Computed values

formula, symmetry, system, method, result
CaCu2O2, Pnma, element: Ca, "r²SCAN+U, harmonic", ratio of the lowest phonon gap's upper edge to its lower (1 if there is no gap) by r2SCAN+U 1.22; zero-point energy by r2SCAN+U 50.5 meV per atom; vibrational entropy at 298 K by r2SCAN+U 136.0 J/(mol K); mean frequency of Ca's vibrations by r2SCAN+U 215 cm⁻¹; mean force constant of Ca by r2SCAN+U 132 N/m; root-mean-square displacement of Ca along one axis at 0 K by r2SCAN+U 0.0506 Å
MnVF4, "P2/m, no. 10", -, "harmonic phonons (r²SCAN+U, with PBEsol+U's Born charges)", ratio of the lowest phonon gap's upper edge to its lower (1 if there is no gap) by r2SCAN+U 1; zero-point energy by r2SCAN+U 49.6 meV per atom; vibrational entropy at 298 K by r2SCAN+U 144.0 J/(mol K); harmonic heat capacity at 298 K by r2SCAN+U 128.4 J/(mol K)
inverse trirutile Cr2WO6, -, -, "harmonic phonons (r²SCAN+U+rVV10, with PBEsol+U's Born charges)", ratio of the lowest phonon gap's upper edge to its lower (1 if there is no gap) by r2SCAN+U 1.07; zero-point energy by r2SCAN+U 78.0 meV per atom; vibrational entropy at 298 K by r2SCAN+U 135.9 J/(mol K); harmonic heat capacity at 298 K by r2SCAN+U 159.3 J/(mol K)
LiNiPO4, "Imma, no. 74", -, "harmonic phonons (r²SCAN+U, with PBEsol+U's Born charges)", ratio of the lowest phonon gap's upper edge to its lower (1 if there is no gap) by r2SCAN+U 1.34; zero-point energy by r2SCAN+U 89.0 meV per atom; vibrational entropy at 298 K by r2SCAN+U 95.2 J/(mol K); harmonic heat capacity at 298 K by r2SCAN+U 115.5 J/(mol K)